Calculated properties

* Cs2AsS5 (space group P-1): r2SCAN+rVV10 energy above the convex hull 0.0 meV per atom, cohesive energy of the solid 3.27 eV/atom, crystallographic density Dx 3.31 g/cm^3
* W2Pt4Ni3, (100) surface slab, approximately 8 Å thick, indexed in the unit cell of the ordered structure: DFT-r2SCAN work function φ 4.27 eV
* AuTiF6 (space group C2/m): r2SCAN+U+rVV10 Au spin moment magnitude (with SOC) 0.57 μ_B
* RaPb(BO3)2 (space group R-3): DFT-r2SCAN O 2p orbital occupancy per atom 5.0, DOS-weighted average of E − E_VBM over occupied O 2p states -2.43 eV